* Cl₅Cs₂IrO (space group Cmcm, no. 63): time-dependent r2SCAN main peak of electron energy loss by TDDFT 22.7 eV
* Cu₅GePt₂ (space group Pbam, no. 55): time-dependent r2SCAN main peak of electron energy loss by TDDFT 25.5 eV